Simulation summary

At the HSE06 level, monoclinic Be₇CaCd₂₄O₃₂ (space group Cm, monoclinic) shows a volume of the unit cell (Z = 2) of 1734 Å³ and a volume per atom of 13.55 Å³.
According to MACE-MPA-0 (machine-learned potential), tetragonal LaNaO₁₂PbSrTi₄ (space group P4̄2m, tetragonal) has a cell volume (20 atoms) of 242.6 Å³.
According to r2SCAN, tetragonal FLiO₄V₄ (space group I4/mmm, tetragonal) has a unit cell volume (Z = 2) of 194.4 Å³.
At the PBEsol+D3(BJ) level, tetragonal LiOPSr₂ (space group P4/mmm, tetragonal) shows a volume of the conventional unit cell (5 atoms) of 96.53 Å³.
According to PBEsol, ZrTiCoSi2 (space group I-4m2) has a unit cell volume (10 atoms) of 149.6 Å³.
According to PET-OMat-S (machine-learned potential), MoRh (space group R-3m) has a unit cell volume (hexagonal axes, 6 atoms) of 89.01 Å³.
At the r2SCAN level, tetragonal calcium hydride fluoride (space group P4/nmm, tetragonal) shows a volume of the conventional unit cell (Z = 2) of 80.57 Å³.
At the PBE level, tetragonal Ga₈Ni₄Y (space group I4/mmm, tetragonal) shows a conventional cell volume of 381.4 Å³, a number of atoms in the cell of 26 and a volume per atom of 14.67 Å³.